## ordered Sr0.5Ca0.5ScPO (Pm)
r²SCANh results
remark: doubtful: the cell and its end members may not have kept one structure
formation energy referenced to the Pmc21 phases of SrScPO and CaScPO: 23.86 meV atom⁻¹